Y2Rh3PdGe4 (space group P-4m2) / r2SCAN meta-GGA / DOS(EF): 0.47 per eV per atom
CuTa₄Ge (space group P4/mcc) / r2SCAN meta-GGA / modulus of the copper nuclear quadrupole coupling e²Qq/h: 5.39 MHz / max. NQR freq. (Cu): 2.69 MHz / EFG tensor eigenvalue Vzz for Ge: 11.9 ×10²¹ V/m² / asymmetry parameter η of the Ge EFG tensor: 0.00 / modulus of the germanium nuclear quadrupole coupling e²Qq/h: 56.3 MHz / max. NQR freq. (Ge): 9.38 MHz